{"formula": "KTlHfTe3", "sg": "No. 11", "xc": "r²SCAN+rVV10", "calculated band gap [eV]": 0.55}
{"formula": "Cu2GeO3", "sg": "No. 44", "xc": "HSE06 hybrid DFT", "calculated band gap [eV]": 1.30}
{"formula": "Ba2InTaS6", "sg": "No. 14", "xc": "r²SCAN+rVV10", "calculated band gap [eV]": 1.23}
{"formula": "NaMoO3(IO3)", "sg": "No. 4", "xc": "HSE06 hybrid DFT", "calculated band gap [eV]": 3.66}
{"formula": "Ga4SnO8", "sg": "C2/m", "xc": "HSE06 hybrid DFT", "calculated band gap [eV]": 4.05}
{"formula": "Hf2IrAg", "sg": "No. 123", "xc": "LDA+SOC", "calculated band gap [eV]": 0.00}
{"formula": "Na3TeCl7", "sg": "No. 8", "xc": "HSE06 hybrid DFT", "calculated band gap [eV]": 3.68}
{"formula": "L12 TiPd3", "case": "-1.2% [111] uniaxial strain", "xc": "rMS-RPBEl", "calculated band gap [eV]": 0.00}